{"formula": "Bi₆AsO₁₂", "sg": "R3̄, no. 148", "xc": "r2SCAN", "L* (CIELAB colour)": 49, "CIELAB red-green coordinate a*": -1, "color parameter b*": -5, "chroma (C*ab)": 5}
{"formula": "SmRh₂Sn₄", "sg": "Pnma, no. 62", "xc": "r2SCAN", "Sn 5p electron count per atom (filled states)": 2.5, "EF-referenced center of mass of the occupied Sn 5p partial DOS [eV]": -3.54}